PbZnS2 (I4/mcm); GGA-PBE; conventional cell volume (16 atoms): 343.8 Å³
Ta5VRhNi (Pmm2, no. 25); r²SCAN; unit-cell volume (8 atoms): 128.3 Å³; volume per atom: 16.04 Å³